Task: estimate the GGA-PBEsol result for ZrCuAl2 in P4/mmm.
Answer: lowest optical-branch frequency at the BZ center (negative for an imaginary mode) 115.2 cm-1, phonon contribution to the basal-plane electrical resistivity at room temperature 16.73 μΩ cm, phonon-induced electrical resistivity in the c direction at room temperature 11.57 μΩ cm, electron-phonon coupling constant λ 0.262 and electron mean free path (EMFP) at room temperature 10.93 nm

Q: What does r²SCAN give for Sc2Ir3Ga in P63/mmc?
A: The magnitude of the Ga quadrupole coupling constant is 33.1 MHz and the Ga NQR frequency ν_NQR (highest line) is 16.5 MHz.

Q: What does r2SCAN+rVV10 give for TiCu7 in Fm-3m (cell parameters taken from TiIr7) (remark: doubtful)?
A: The maximum local spin moment is 1.157 μ_B.

Task: estimate the r2SCAN+rVV10 result for I4/mmm Pt2Si(112) on I4/mcm Fe2B(101).
Answer: work of separation 3.43 J m⁻², minimum distance across the interface d_min 2.17 Å and contact potential difference 1.05 eV

Q: What does r2SCAN+rVV10 give for La4SnSbTe2 in P2/m?
A: The average interband contribution to Im(ε) in the 800–2500 nm range is 4.8.

Task: estimate the MACE-MPA-0 (machine-learned potential) result for In incorporated on the Sn sublattice in Pd5Sn2 in C2/c (sublattice concentration 1/8).
Answer: substitution energy E_sub 0.1 eV

Task: estimate the r2SCAN+rVV10 result for amorphous Hf82Si18 oxide (remark: a learned potential made the glass).
Answer: mass density ρ_m 8.185 g cm⁻³, elastic modulus (E) 131.950 GPa, average coordination number of the cations 5.859, bond length (mean) 2.041 Å and formation energy relative to the pure elements -3.576 eV atom⁻¹

Q: What does r²SCAN give for Ba3Mg4Ge4 in Immm?
A: The bulk elastic modulus is 44 GPa.

Task: estimate the r2SCAN+rVV10 result for C24H32CuN4O6 in P-1.
Answer: magnetization M 0.0 Bohr magnetons per atom

Q: What does TASK give for Pt incorporated on the Rh sublattice (next to 8 Al and 6 Ni) in RhNiAl2 in P4/mmm (x_Pt = 8.33%)?
A: The DOS within ~0.4 eV of E_F is 0.448 states/eV per atom.

Q: What does r2SCAN+rVV10 give for CoOs(NH3)6(SCN)6 in P-1?
A: The Os-site μ_spin magnitude (incl. SOC) is 0.51 μ_B.

Q: What does r2SCAN+rVV10 give for Ag2MnAlTe4 in I-4 (at 300 K) (remark: metallic, and in good metals electrons carry most of the heat; the lattice part leaves out scattering by electrons, so may be too high)?
A: The lattice thermal conductivity along the a axis is 1.6 W/m·K, the lattice thermal conductivity along the b axis is 1.6 W/m·K and the lattice thermal conductivity κ_l in the c direction is 1.8 W/m·K.

Task: estimate the r2SCAN with HSE06 band edges result for Tm on Ca's site in Sr2CaMoO6 in P21/c (in the growth that favours it most) (remark: further charges may be stable; Its formation energy is below zero at every Fermi level, so either the crystal takes up this defect in bulk, or a competing phase that would limit it isn't listed).
Answer: defect formation enthalpy with the Fermi energy at midgap -1.62 eV

Q: What does r²SCAN give for YCuOS in P4/nmm?
A: The average electron effective mass is 0.36 m_0.

Task: estimate the HSE06 result for a neutral vacant O site (site 4 of 5) in La2BiO5 in P1 (32-atom supercell).
Answer: theoretical width of the largest electronic gap close to E_F 2.505 eV and theoretical ε(lowest unoccupied) − ε(highest occupied) 2.505 eV

Q: What does GGA-PBEsol give for DyCu2Si2 in I4/mmm?
A: The electrical resistivity at 300 K is 9 μΩ cm.

Q: What does r2SCAN shifted to the HSE06 gap give for PaPdGeH in P3m1?
A: The theoretical energy difference ΔE (absorption onset minus band gap) is 0.23 eV, the direct-transition absorption onset at α = 10 × 10⁴ cm⁻¹ is 0.61 eV, the linear absorption coefficient (direct transitions, 589 nm) is 74 per μm and the maximum theoretical PV efficiency for a 0.5-micrometer-thick absorber (direct absorption only) is 6.7 %.

Task: estimate the HSE06 result for Mn2IBr3 in P-3m1.
Answer: theoretical E_g (direct) 3.61 eV and theoretical energy gap including spin-orbit interaction 3.41 eV

Q: What does r2SCAN+rVV10 shifted to the HSE06 gap give for TlTaS4 in C2/c?
A: The refractive index n_b at 589 nm is 2.74, the n (λ = 589 nm, E at 4° to a) is 3.20 and the refractive index at 589 nm approximately along c* is 3.91.

Q: What does r2SCAN with spin–orbit coupling give for hole transport in CsAlSiO4 in Pna21?
A: The peak relaxation-time-normalized power factor at room temperature is 20 ×10¹⁰ W/(m K² s), the peak relaxation-time-normalized power factor at 600 K is 25 ×10¹⁰ W/(m K² s) and the peak relaxation-time-normalized power factor at 900 K is 26 ×10¹⁰ W/(m K² s).

Q: What does r2SCAN with spin–orbit coupling give for La2PtO4 in Cmce (remark: The undoped crystal's own electrons and holes change the coefficient by 10 μV/K or more up to 10¹⁸ per cm³ at 600 K and up to 10²⁰ at 900 K, and the second set's often at heavier doping and lower temperature too. Those values, of which some even have their sign reversed, hang on the gap, and on giving electrons and holes the same relaxation time. r2SCAN usually makes a gap too narrow. HSE06 gives these bands a gap of 1.76 eV)?
A: The intrinsic a-axis conductivity normalised by the relaxation time τ at 600 K is 0.00020 ×10¹⁸ per Ω m s, the intrinsic a-axis conductivity normalised by the relaxation time τ at 900 K is 0.0024 ×10¹⁸ per Ω m s, the relaxation-time-normalized electrical conductivity of the undoped crystal parallel to the b axis at 600 K is 0.021 ×10¹⁸ per Ω m s, the relaxation-time-normalized electrical conductivity of the undoped crystal parallel to the b axis at 900 K is 0.39 ×10¹⁸ per Ω m s, the intrinsic electrical conductivity in the c direction divided by the relaxation time at 600 K is 0.021 ×10¹⁸ per Ω m s and the intrinsic electrical conductivity in the c direction divided by the relaxation time at 900 K is 0.39 ×10¹⁸ per Ω m s.

Task: estimate the r²SCAN result for the (001) surface of K2NaTlO3 in P21/c (ending in 2 O over NaTl, from the bulk band edges).
Answer: surface electron affinity 3.0 eV

Q: What does r2SCAN+U give for CoPuO4(OH)2 in P-1?
A: The saturation magnetisation μ_0M_s is 0.56 T.

Q: What does r2SCAN with HSE06 band edges give for a Pd-on-Ba antisite defect in BaDy2PdO5 in P4/mbm (in the growth environment that most promotes this defect)?
A: The formation energy in the +2 charge state with the Fermi level at the valence band maximum is 2.12 eV, the formation energy in the +1 charge state with the Fermi level at the valence band maximum is 2.08 eV, the formation energy in the -1 charge state with the Fermi level at the valence band maximum is 4.09 eV and the formation energy in the -2 charge state with the Fermi level at the valence band maximum is 6.79 eV.